1. CuGaAl₄ (C2/m, no. 12): r2SCAN E above hull 112 meV atom⁻¹, atomisation energy per atom 3.51 eV per atom, DOS(EF) 0.33 per eV per atom, bare Sommerfeld coefficient 4.68 mJ/(mol K²), mass per unit volume 4.39 g/cm^3
2. Y₂(CN₂)₃ (R3̄c, no. 167): r2SCAN CV,m at 50 K 33 J/(mol K), CV,m at 100 K 85 J/(mol K), CV,m at 200 K 147 J/(mol K), CV,m at 298 K 179 J/(mol K), CV,m at 600 K 226 J/(mol K), CV,m at 1000 K 250 J/(mol K)
3. Zr₂AgZn₂ (P4/mbm, no. 127): r2SCAN E above hull 38 meV atom⁻¹, atomisation energy per atom 3.67 eV per atom, DOS(EF) 0.63 per eV per atom, bare Sommerfeld coefficient 7.45 mJ/(mol K²), mass per unit volume 7.63 g/cm^3
4. glassy Ge₂₄As₁₅Te₂₉S₃₂ (at.%): r²SCAN+rVV10 (remark: a learned potential made the glass) S_vib(300 K) 4.63 k_B per atom, zero-point energy 31.2 meV atom⁻¹